Calculated properties

According to DFT (r2SCAN), Zn$_{2}$TiGeO$_{6}$ (R3) has a lowest q = 0 optical phonon frequency ν$_{opt}$ (minus sign if imaginary) of 109.5 cm^-1.
According to DFT (r2SCAN), RuSn2 (I4/mcm) (+1% biaxial strain in the (110) plane) has a lowest q = 0 optical phonon frequency ν$_{opt}$ (minus sign if imaginary) of 75.84 cm^-1.
At the DFT (r2SCAN) level, BaPdCdGa (R3m) (-1% uniaxial strain along [0001]) shows a lowest q = 0 optical phonon frequency ν$_{opt}$ (minus sign if imaginary) of 63.40 cm^-1.
According to DFT (r2SCAN), Ga5P2As2Sb (R3m) (-0.5% biaxial strain in the (10-10) plane) has a lowest q = 0 optical phonon frequency ν$_{opt}$ (minus sign if imaginary) of 40.34 cm^-1.
At the DFT (r2SCAN) level, W$_{4}$Mo (Fmmm) (+1.6% uniaxial deformation along [010]) shows a lowest q = 0 optical phonon frequency ν$_{opt}$ (minus sign if imaginary) of 82.17 cm^-1.
According to DFT (r2SCAN), Sc3GaAlN5 (R3m) has a lowest q = 0 optical phonon frequency ν$_{opt}$ (minus sign if imaginary) of 63.55 cm^-1, a ⟨ε$_{∞}$⟩ of 5.834, a direction-averaged n(0) of 2.415 and an optical birefringence (extraordinary minus ordinary) of -0.059.
According to GFN1-xTB (tight binding), InGaPAs (Pmm2) has a lowest q = 0 optical phonon frequency ν$_{opt}$ (minus sign if imaginary) of 23.27 cm^-1.
At the PET-OMat-S (machine-learned potential) level, LaAu$_{3}$Al$_{3}$ (Pmmn) shows a lowest q = 0 optical phonon frequency ν$_{opt}$ (minus sign if imaginary) of 39.82 cm^-1.
According to DFT-PBEsol, Ca$_{2}$PF (Pmmn) has a lowest q = 0 optical phonon frequency ν$_{opt}$ (minus sign if imaginary) of 95.32 cm^-1, a mean κ$_{lat}$ (T = 300 K) of 6.031 W m-1 K-1 and an average lattice thermal conductivity of the isotopically pure crystal at 300 K of 6.097 W m-1 K-1.
At the hybrid DFT (HSE06) level, Ta2Al (I4/mmm) shows a lowest q = 0 optical phonon frequency ν$_{opt}$ (minus sign if imaginary) of 141.8 cm^-1.
At the hybrid DFT (HSE06) level, KCuS (Pnma) shows a lowest q = 0 optical phonon frequency ν$_{opt}$ (minus sign if imaginary) of 28.44 cm^-1.
According to SG4, TlAl$_{3}$P$_{4}$ (P3m1) has a lowest q = 0 optical phonon frequency ν$_{opt}$ (minus sign if imaginary) of 43.25 cm^-1.
At the hybrid DFT (HSE06) level, beta-BeO (-1% uniaxial deformation along [110]) shows a lowest q = 0 optical phonon frequency ν$_{opt}$ (minus sign if imaginary) of 190.8 cm^-1.
At the DFT-PBEsol level, Sr2ZnO2Br2 (C2/m) shows a lowest q = 0 optical phonon frequency ν$_{opt}$ (minus sign if imaginary) of 60.46 cm^-1, a ⟨ε$_{∞}$⟩ of 3.885 and a direction-averaged n(0) of 1.971.
According to DFT-PBEsol, NiSn$_{2}$ (Fm-3m) has a lowest q = 0 optical phonon frequency ν$_{opt}$ (minus sign if imaginary) of 146.8 cm^-1.
According to optB88-vdW, Al$_{3}$BN$_{2}$P$_{2}$ (P-4m2) ((001) in-plane biaxial strain of +0.8%) has a lowest q = 0 optical phonon frequency ν$_{opt}$ (minus sign if imaginary) of 178.7 cm^-1.
At the DFT-PBEsol level, CsPb$_{2}$F$_{5}$ (I4/mmm) (+1.6% uniaxial deformation along [100]) shows a lowest q = 0 optical phonon frequency ν$_{opt}$ (minus sign if imaginary) of 44.39 cm^-1, a ⟨ε$_{∞}$⟩ of 3.329 and a direction-averaged n(0) of 1.825.
At the DFT (LDA) level, HgCdSSe (P6$_{3}$mc) shows a lowest q = 0 optical phonon frequency ν$_{opt}$ (minus sign if imaginary) of 21.24 cm^-1.
According to PET-OMat-S (machine-learned potential), SrAl$_{2}$TiO$_{6}$ (R-3) has a lowest q = 0 optical phonon frequency ν$_{opt}$ (minus sign if imaginary) of 73.96 cm^-1, a mean κ$_{lat}$ (T = 300 K) of 4.801 W m-1 K-1, a lattice contribution to the thermal conductivity normal to the c axis at 300 K of 5.553 W m-1 K-1, a lattice contribution to the c-axis thermal conductivity at 300 K of 3.296 W m-1 K-1 and an average lattice thermal conductivity of the isotopically pure crystal at 300 K of 4.813 W m-1 K-1.
According to DFT (r2SCAN), Hg$_{2}$MgSSe$_{2}$ (P-3m1) has a lowest q = 0 optical phonon frequency ν$_{opt}$ (minus sign if imaginary) of -129.1 cm^-1.
At the PET-OMat-S (machine-learned potential) level, Sc3ZnAl3Si2 (P-62m) shows a lowest q = 0 optical phonon frequency ν$_{opt}$ (minus sign if imaginary) of 122.2 cm^-1.
At the DFT (r2SCAN) level, ScAl$_{3}$N$_{4}$ (Amm2) ((010) in-plane biaxial strain of -1%) shows a lowest q = 0 optical phonon frequency ν$_{opt}$ (minus sign if imaginary) of 172.2 cm^-1, a mean κ$_{lat}$ (T = 300 K) of 89.28 W m-1 K-1 and an average lattice thermal conductivity of the isotopically pure crystal at 300 K of 89.35 W m-1 K-1.
According to PET-OMat-S (machine-learned potential), Mg$_{2}$B (P-3m1) has a lowest q = 0 optical phonon frequency ν$_{opt}$ (minus sign if imaginary) of 78.19 cm^-1.
At the PET-OMAD-S+D3(BJ) (machine-learned potential) level, Ba$_{3}$NP (P6$_{3}$/mmc) shows a lowest q = 0 optical phonon frequency ν$_{opt}$ (minus sign if imaginary) of -39.85 cm^-1.